{"compound": "tetragonal KMgBi", "space_group": "P4/nmm", "method": "LDA", "unit cell volume [Å³]": 189.0, "number of formula units Z": 2}
{"compound": "monoclinic Li20Al4H7F25", "space_group": "Cm", "method": "r²SCAN", "unit cell volume (Z = 2) [Å³]": 1054, "volume per atom [Å³]": 9.410}